Computed values

monoclinic HfZr3O8 (space group C2/c) was studied in WC (remark: doubtful: it includes the strain energy of another functional's geometry), where its energy relative to the ordered P-4m2 structure equals 0.467 meV/atom.